Crystal	Space group	Case	Functional	Seebeck coefficient at 600 K and a carrier concentration of 1e+18 cm⁻³ [uV/K]	Seebeck coefficient at 600 K and a carrier concentration of 1e+19 cm⁻³ [uV/K]	Seebeck coefficient at 600 K and a carrier concentration of 1e+20 cm⁻³ [uV/K]	Seebeck coefficient at 600 K and a carrier concentration of 1e+21 cm⁻³ [uV/K]
KTmS2	R-3m	electrons	r²SCAN + spin-orbit coupling	-628	-430	-238	-85